{"compound": "CuSnO2", "space_group": "P4/nmm", "method": "DFT (LDA)", "cell volume V (Z = 2) [Å³]": 107.8}
{"compound": "ScGa4AlP6", "space_group": "P3m1, #156", "method": "DFT (r2SCAN)", "cell volume V [Å³]": 254.5, "number of atoms in the cell": 12, "volume per atom [Å³]": 21.20}